Na4CdO3 [I-4m2]; r2SCAN+rVV10; net moment per formula unit 0.00 μB
monoclinic La2GaGe [No. 11]; r²SCAN; net moment per formula unit 0.00 μB
CsGaP [Immm]; r2SCANh; net moment per formula unit 0.00 μB
Sc8Ti9WB36 [R-3m]; GGA-PBEsol; net moment per formula unit 0.00 μB
orthorhombic Mn3FeS4 [No. 31]; r²SCAN; net moment per formula unit 1.00 μB
BaSrAlRuO6 [F-43m]; r²SCAN; net moment per formula unit 0.00 μB
orthorhombic Ti3VCo2B4 [No. 65]; r²SCAN; net moment per formula unit 2.99 μB
tetragonal NaRu2P2 [No. 139]; r2SCAN+rVV10; net moment per formula unit 0.00 μB